First-principles data

1. BaHfS3 (P3m1, trigonal): GGA-PBEsol unit cell volume 122.1 Å³, number of atoms in the cell 5
2. Ga2Ge2Te5 (P-3m1, trigonal): LDA unit cell volume (Z = 1) 233.1 Å³
3. Cd3Pb2Se4Te (R3m, rhombohedral): r²SCAN+rVV10 volume of the conventional unit cell (hexagonal axes) 1002 Å³, number of atoms in the cell 30
4. AuAlTiSe4 (I-4): SevenNet-l3i5+D3(BJ) (machine-learned potential) unit-cell volume 339.2 Å³, number of formula units Z 2